Calculations on NdVO4 (I41/amd) with HSE (remark: 4f levels left out) yield a calculated smallest direct band-gap energy E_g,dir of 4.53 eV and a calculated band-gap energy (incl. SOC) of 4.52 eV. Measurements on NdVO4 (I41/amd) find an optical gap of 3.72 eV (zircon, single crystal, 298 K, UV-vis absorption) and an optical gap of 3.72 eV (zircon, single crystal, 298 K, direct, optical absorption).
Calculations on orthorhombic CsPSSe2 (Immm, orthorhombic) (ε_[100] = -1.6%, uniaxial) with PET-OMAD-S (machine-learned potential) yield a frequency of the lowest Γ-point optical mode (negative values denote imaginary frequencies) of 16.01 cm⁻¹.
With GGA-PBEsol, we obtain for Nb3Mo2Ru2Ga2 (I4/mmm) a calculated E_gap of 0.00 eV.
With GGA-PBEsol, we obtain for monoclinic AlGaSTe2 (Cc, monoclinic) a formation enthalpy of -0.48 eV atom⁻¹.